DFT results

| formula | symmetry | system | functional | remark | result |
|---|---|---|---|---|---|
| TlAlPAs | P-4m2 | - | DFT (r2SCAN) | - | hole effective mass (harmonic mean over directions) 0.110 m_0 |
| K6OSe2 | P-3m1 | - | AM05 | - | hole effective mass (harmonic mean over directions) 1.318 m_0 |
| As2B5PSb2 | Imm2 | - | DFT (r2SCAN) | - | hole effective mass (harmonic mean over directions) 0.222 m_0 |
| RbAsS3 | Immm | - | M06-SX | doubtful | hole effective mass (harmonic mean over directions) 1.141 m_0 |
| Hf2KLaO6 | P4/mmm | - | DFT (r2SCAN) | doubtful | hole effective mass (harmonic mean over directions) 1.542 m_0 |
| I6K2RbTl3 | C2/m | - | DFT (r2SCAN) | - | hole effective mass (harmonic mean over directions) 1.179 m_0 |
| BaF4Mg | Cmcm | under uniaxial strain of +3% in the [010] direction | DFT (LDA) | doubtful | hole effective mass (harmonic mean over directions) 8.001 m_0 |
| C4H9PO4S | Pc | under uniaxial strain of +3% in the [001] direction | r2SCAN+rVV10 | - | hole effective mass (harmonic mean over directions) 1.853 m_0 |
| BaK2O7Ta2 | I4/mmm | - | DFT (LDA) | - | hole effective mass (harmonic mean over directions) 1.552 m_0; Hill-averaged shear modulus G_H 63.81 GPa; E_Hill 163.3 GPa; c11 324.8 GPa; c12 63.85 GPa |
| Al2Cd3P4 | C2/c | - | rMS-RPBEl | - | hole effective mass (harmonic mean over directions) 0.286 m_0 |
| As3GaIn7P5 | P3m1 | - | DFT (r2SCAN) | - | hole effective mass (harmonic mean over directions) 0.161 m_0 |
| S4TeZr | C2/m | freestanding sheet, 5-layer-thick film | DFT (LDA) | - | hole effective mass (harmonic mean over directions) 0.187 m_0 |
| BiNbO4 | Cmc2_1 | biaxially strained by -0.75% in the (001) plane | DFT (r2SCAN) | - | hole effective mass (harmonic mean over directions) 1.530 m_0; strain energy 1.432 meV atom⁻¹; mean in-plane stress (negative in compression) -1.914 GPa |
| As3Mg2P | Cmc2_1 | - | DFT (r2SCAN) | - | hole effective mass (harmonic mean over directions) 0.247 m_0 |
| GaInSe2 | P-1 | - | hybrid DFT (HSE06) | - | hole effective mass (harmonic mean over directions) 0.358 m_0 |
| α-Bi2O3 | - | under uniaxial strain of -1% in the [100] direction | DFT (r2SCAN) | - | hole effective mass (harmonic mean over directions) 1.175 m_0; strain energy 0.333 meV atom⁻¹; longitudinal stress in uniaxial tension (+) or compression (−) -0.655 GPa |